Computed values

| crystal | space group | system | method | Θ_D (elastic) [K] | experimental value |
|---|---|---|---|---|---|
| InB2N3 | P3m1 | - | DFT (PBEsol) | 705.2 | - |
| NaCl-type ScS | - | - | DFT (r2SCAN) | 514.0 | - |
| 2H-AlN | - | at 3 GPa | DFT (PBEsol) | 915.6 | AlN (wurtzite, P63mc) at ambient pressure: Debye temperature 962 K (for T < 300 K) |
| KSnP | P63mc | - | DFT (PBEsol) | 253.2 | - |
| GaAl2As3 | P3m1 | - | GFN1-xTB (tight binding) | 304.0 | - |
| LaCu2 | P6/mmm | - | DFT-LDA | 205.0 | - |
| Ta | Im-3m | - | DFT (PBEsol) | 263.0 | Debye temperature 231 K (calorimetric) |
| hexagonal close-packed Tl | - | at 2 GPa | DFT (PBEsol) | 86.77 | Tl (hexagonal, P63/mmc) at ambient pressure: Debye temperature 96 K |